Simulation summary

crystal & symmetry & system & functional & remark & result \\
\hline
Mg3Nb6O11 & P-3m1 & electrons in the conduction band & HSE06 with spin–orbit coupling & - & Seebeck coefficient at 900 K (doping 1e+18 per cm³) -644 μV/K; Seebeck coefficient at 900 K (doping 1e+19 per cm³) -537 μV/K; Seebeck coefficient at 900 K (doping 1e+20 per cm³) -340 μV/K; Seebeck coefficient at 900 K (doping 1e+21 per cm³) -143 μV/K \\
In4Ga5Sn & P4/nmm & - & DFT-r2SCAN & - & nearest neighbours (Ga–Ga) 2.49 Å; nearest neighbours (In–Ga) 2.88 Å; nearest neighbours (Ga–Sn) 3.34 Å \\
K2CaSnO4 & P2/m & - & DFT-HSE06 & - & calculated band gap 3.66 eV \\
Ca2Cr3O8 & P-1 & at a temperature of 300 K & r2SCAN+U & - & frequency below which heat is carried (50%) 78 cm-1; frequency below which heat is carried (90%) 202 cm-1 \\
GeTaS3 & Pnma & - & r2SCAN+rVV10 & - & field gradient Vzz (Ge) -7.31 ×10²¹ V/m²; field gradient's asymmetry (Ge) 0.65; quadrupole coupling size (Ge) 34.7 MHz; highest NQR line (Ge) 5.57 MHz; field gradient Vzz (Ta) -10.6 ×10²¹ V/m²; field gradient's asymmetry (Ta) 0.82 \\
RbDyO2 & R-3m & vacant O site & DFT-HSE06 & further charges may be stable; 4f levels left out & transition level above valence band (+2/+1) 2.72 eV; transition level below conduction band (+2/+1) 2.36 eV; transition level above valence band (+1/0) 4.17 eV; transition level below conduction band (+1/0) 0.91 eV \\
Al6N3P2As & Pm & neutral vacant Al site (site 6 of 6), 24-atom supercell, referenced to the pure elements & DFT-r2SCAN & - & formation energy 3.12 eV \\
Ti4V2O9 & Cc & - & r2SCAN+U & - & rms displacement along one axis at 0 K (Ti) 0.039 Å; rms displacement along one axis at 0 K (V) 0.039 Å; rms displacement along one axis at 0 K (O) 0.053 Å \\
NaTl4Cl5 & C2/m & - & r2SCAN+rVV10 & - & distance to the next valence band 0.16 eV \\
Cd2BeO3(110) slab & Cmc2_1 & top layer CdBeO, then O, from the bulk band edges & DFT-r2SCAN & - & surface electron affinity 4.63 eV \\
K3Ho(PO4)2 & P2_1/m & at a temperature of 300 K & DFT-r2SCAN & - & cubic forces at classical thermal displacements percent of harmonic 14; tunnelling percent of conductivity 22 \\
gadolinium ditelluride (GdTe2) & P4/nmm & (100) surface plane, top layer half a plane of GdTe2, then GdTe2 & r2SCAN+rVV10 & - & work function 4.32 eV \\